Computed values

r²SCAN+U predicts that LaFe2AsF4 [C2, no. 5] has a total magnetic moment of 0.00 μB per formula unit. r²SCAN+rVV10 gives Ti2BiO [P2_1/m, no. 11] a total magnetic moment of 0.00 μB per formula unit. r²SCAN+rVV10 gives NaAsS2 [C2/c] a total magnetic moment of 0.00 μB per formula unit. r²SCAN+U gives YFeO3 [C2/m, no. 12] a total magnetic moment of 0.00 μB per formula unit. r²SCAN+U predicts that CaLaCuFeO5 [P4mm, no. 99] has a total magnetic moment of 0.00 μB per formula unit. PBE predicts that Sc2Ir5GaB2 [P4/mbm, no. 127] has a total magnetic moment of 0.00 μB per formula unit. LDA gives Fe3Pd3Mn2 [Pmmm, no. 47] (remark: not the ground state) a total magnetic moment of 15.79 μB per formula unit. r²SCAN+rVV10 gives Zn2TeS [P-4m2, no. 115] a total magnetic moment of 0.00 μB per formula unit.